First-principles data

We ran r2SCAN on BaCu2Sb2 (P4/nmm) and found that its net moment is 0.00 μB/formula unit.

We ran r²SCAN+rVV10 on TlCu2Se2 (I4/mmm) and found that its net moment is 0.00 μB/formula unit.

We ran r2SCAN on Zn8Hf3Sc (P3m1) and found that its net moment is 3.70 μB/formula unit.

We ran r²SCAN+rVV10 on PtAgAsS2 (Cmc21) and found that its net moment is 0.00 μB/formula unit.

We ran rev-vdW-DF2 on Y3C (C2/m) and found that its net moment is 0.00 μB/formula unit.

When ZnMg2N2 (I4/mmm) is calculated with r2SCAN, the net moment is 0.00 μB/formula unit.

We ran r²SCAN+rVV10 on Hf2CsOTe2 (P4/mmm) and found that its net moment is 0.00 μB/formula unit.

When ErNbO4 (erbium niobate) (I-4m2) is calculated with PBEsol+U (remark: another spin order may be lower), the net moment is 3.0 μB/formula unit.

We ran r2SCAN on InIrCaH6 (F-43m) and found that its net moment is 0.00 μB/formula unit.

We ran PBEsol on Ir3Ta2Hf3 (P63/mcm) and found that its net moment is 0.00 μB/formula unit.

When UGa3 (P4/mmm) is calculated with TM (remark: not the ground state), the net moment is 0.00 μB/formula unit.

When As4S3 (tetraarsenic trisulfide) (R-3m) is calculated with r²SCAN+D4, the net moment is 0.00 μB/formula unit.

When Fe2Pt3Al (P-3m1) is calculated with r2SCAN, the net moment is 0.00 μB/formula unit.

We ran r2SCAN on α-manganese arsenide (P63/mmc) and found that its net moment is 3.7 μB/formula unit.

We ran r2SCAN on AgFe2SbTe4 (Fmm2) (remark: not the ground state) and found that its net moment is 7.27 μB/formula unit.

When SnCo (R-3m) is calculated with r2SCAN (remark: the magnetic order is undecided), the net moment is 1.6 μB/formula unit.

When Fe3CrSi4 (R3) is calculated with PBEsol (remark: other calculations of this phase find no net moment), the net moment is 1.32 μB/formula unit.

When AlMn3Cr2 (P4/mmm) is calculated with r2SCAN, the net moment is 4.9 μB/formula unit.

When SiB2O5 (C2) is calculated with r2SCAN, the net moment is 0.00 μB/formula unit.

When Ir3Ni5 (P4/mmm) is calculated with r2SCAN, the net moment is 3.93 μB/formula unit.

We ran r2SCAN on SnZn2Y5 (I4/mcm) and found that its net moment is 0.00 μB/formula unit.

We ran HSE06 on Al4NiCuRh6 (I4/mmm) (remark: another spin order may be lower) and found that its net moment is 1.79 μB/formula unit.

We ran r2SCAN on Ga3Pd2Y (P6/mmm) and found that its net moment is 0.00 μB/formula unit.

We ran AM05 on GaPd2Mn (Fm-3m) (remark: another spin order may be lower) and found that its net moment is 4.18 μB/formula unit.

When Pb4Tl2Li5 (Immm) is calculated with r²SCAN+rVV10, the net moment is 0.00 μB/formula unit.

We ran vdW-DF2 on MnCuO2 (P-1) and found that its net moment is 0.00 μB/formula unit.

When Au2IrCoSr8 (I4/mmm) is calculated with PBEsol, the net moment is 0.18 μB/formula unit.

We ran LDA on Ga2Cu6Zr17ScSi28S3 (Amm2) and found that its net moment is 0.00 μB/formula unit.

When Mn2MoB4 (Immm) is calculated with r2SCAN, the net moment is 4.25 μB/formula unit.

When Ga3CuPr2 (P6/mmm) is calculated with r2SCAN (remark: 4f moments left out), the net moment is 0.00 μB/formula unit.

When orthorhombic copper germanate is calculated with PBEsol+SOC (remark: not the ground state), the net moment is 0.95 μB/formula unit.

We ran r2SCAN on Ag4SrCu2O8 (I4/mmm) (remark: the magnetic order is undecided) and found that its net moment is 0.95 μB/formula unit.